Calculated properties

IrZn4 in Im-3m by DFT-r2SCAN -> λ<sub>dip</sub> (reflectance) 700 nm, reflectivity at the bottom of the spectral dip 32 %
VSiP in C2/m by DFT-r2SCAN -> λ<sub>dip</sub> (reflectance) 530 nm, reflectivity at the bottom of the spectral dip 52 %
Ta4Ru5Ge in P4/mmm by DFT-r2SCAN -> λ<sub>dip</sub> (reflectance) 630 nm, reflectivity at the bottom of the spectral dip 49 %
Sr2CaAl in P4/mmm by DFT-r2SCAN -> λ<sub>dip</sub> (reflectance) 430 nm, reflectivity at the bottom of the spectral dip 37 %
CuAg4Zn5 in P4/mmm by DFT-r2SCAN -> λ<sub>dip</sub> (reflectance) 410 nm, reflectivity at the bottom of the spectral dip 56 %
MgSb<sub>2</sub>Sr in P4/nmm by r2SCAN+rVV10 -> λ<sub>dip</sub> (reflectance) 630 nm, reflectivity at the bottom of the spectral dip 20 %
BaNb<sub>7</sub>O<sub>9</sub> in P4/mmm by DFT-r2SCAN -> λ<sub>dip</sub> (reflectance) 460 nm, reflectivity at the bottom of the spectral dip 39 %
Al<sub>5</sub>SrZn<sub>2</sub> in Immm by DFT-r2SCAN -> λ<sub>dip</sub> (reflectance) 700 nm, reflectivity at the bottom of the spectral dip 61 %